Task: estimate the vdW-DF2 result for CaF2-type NiSi$_2$.
Answer: unit cell volume 175.0 Å³ and number of atoms in the cell 12

Q: What does GGA-PBEsol give for Co$_3$RuAg$_6$Cu$_6$ (Pm)?
A: The volume of the unit cell is 214.8 Å³ and the number of atoms in the cell is 16.